Simulation summary

orthorhombic Al4InSbAs4 (Imm2, orthorhombic) ((001) in-plane biaxial strain of +1.5%) was studied in r²SCAN, where its longest distance from As to its first shell of neighbours equals 2.635 Å and its strain normal to the (001) plane equals -1.503 %.